First-principles data

Calculations on ordered Sr0.5Ca0.5Au3 [Pm-3, No. 200] with r2SCAN yield an Au 5d orbital occupancy per atom of 9.8 and a DOS-weighted average of E − EF over occupied Au 5d states of -4.18 eV.
Calculations on MnNi9In2 [P4/mmm] with r2SCAN yield a Mn 3d orbital occupancy per atom of 5.7, a DOS-weighted average of E − EF over occupied Mn 3d states of -2.58 eV, a Ni 3d orbital occupancy per atom of 8.9, a DOS-weighted average of E − EF over occupied Ni 3d states of -1.89 eV, an In 5s orbital occupancy per atom of 1.3 and a DOS-weighted average of E − EF over occupied In 5s states of -6.76 eV.
With r²SCAN+rVV10, we obtain for KPbLaBr6 [P-31c] a La 4f orbital occupancy per atom of 0.2, a centroid of the occupied La 4f PDOS (E_VBM = 0) of -0.89 eV, a Br 4p orbital occupancy per atom of 5.5 and a centroid of the occupied Br 4p PDOS (E_VBM = 0) of -1.26 eV.
Calculations on Nb2 Ni1 S4 [C2/m, No. 12] with r2SCAN yield a Ni 3d orbital occupancy per atom of 8.6, a DOS-weighted average of E − EF over occupied Ni 3d states of -2.67 eV, a Nb 4d orbital occupancy per atom of 4.1, a DOS-weighted average of E − EF over occupied Nb 4d states of -3.20 eV, a S 3p orbital occupancy per atom of 4.5 and a DOS-weighted average of E − EF over occupied S 3p states of -4.19 eV.
With r2SCAN, we obtain for KAlF4 (potassium aluminium tetrafluoride) [P4/mmm, No. 123] a K 3p orbital occupancy per atom of 6.0, a centroid of the occupied K 3p PDOS (E_VBM = 0) of -9.70 eV, an Al 3p orbital occupancy per atom of 0.5, a centroid of the occupied Al 3p PDOS (E_VBM = 0) of -3.52 eV, a F 2p orbital occupancy per atom of 5.7 and a centroid of the occupied F 2p PDOS (E_VBM = 0) of -1.70 eV.
With r2SCAN, we obtain for Ca1 La2 Ru1 Y1 [P4/mmm, No. 123] a Ru 4d orbital occupancy per atom of 7.5 and a DOS-weighted average of E − EF over occupied Ru 4d states of -2.39 eV.
With r2SCAN, we obtain for O2 Sb2 Se3 Sr2 [C2/m, No. 12] a Sb 5s orbital occupancy per atom of 1.7, a centroid of the occupied Sb 5s PDOS (E_VBM = 0) of -8.27 eV, a Sb 5p orbital occupancy per atom of 1.9, a centroid of the occupied Sb 5p PDOS (E_VBM = 0) of -4.29 eV, an O 2p orbital occupancy per atom of 5.2 and a centroid of the occupied O 2p PDOS (E_VBM = 0) of -4.01 eV.
Calculations on Ag1 Au4 Ba1 In2 [R-3m, No. 166] with r2SCAN yield an In 5s orbital occupancy per atom of 1.5, a DOS-weighted average of E − EF over occupied In 5s states of -5.54 eV, an In 5p orbital occupancy per atom of 2.4 and a DOS-weighted average of E − EF over occupied In 5p states of -3.30 eV.
Calculations on C22H24N4O10 [P-1, No. 2] with r²SCAN+rVV10 yield a C 2p orbital occupancy per atom of 2.6, a centroid of the occupied C 2p PDOS (E_VBM = 0) of -5.25 eV, a H 1s orbital occupancy per atom of 0.6, a centroid of the occupied H 1s PDOS (E_VBM = 0) of -5.60 eV, an O 2p orbital occupancy per atom of 4.7 and a centroid of the occupied O 2p PDOS (E_VBM = 0) of -3.88 eV.
Calculations on Ag1 Ga4 Sc5 [P4/mmm, No. 123] with r2SCAN yield a Ga 4p orbital occupancy per atom of 2.4 and a DOS-weighted average of E − EF over occupied Ga 4p states of -2.70 eV.
Calculations on Ag1 Cl5 Ga1 Na1 [C2/c, No. 15] with r²SCAN+rVV10 yield an Ag 4d orbital occupancy per atom of 9.9, a centroid of the occupied Ag 4d PDOS (E_VBM = 0) of -1.38 eV, a Ga 4s orbital occupancy per atom of 0.9, a centroid of the occupied Ga 4s PDOS (E_VBM = 0) of -8.65 eV, a Ga 4p orbital occupancy per atom of 1.5 and a Cl 3p orbital occupancy per atom of 5.5.
Calculations on Cu1 Lu1 Pb1 S2 Se1 [Cmcm, No. 63] with r2SCAN yield a Cu 3d orbital occupancy per atom of 9.7, a centroid of the occupied Cu 3d PDOS (E_VBM = 0) of -2.07 eV, a Se 4p orbital occupancy per atom of 4.7, a centroid of the occupied Se 4p PDOS (E_VBM = 0) of -3.01 eV, a S 3p orbital occupancy per atom of 4.8 and a centroid of the occupied S 3p PDOS (E_VBM = 0) of -3.01 eV.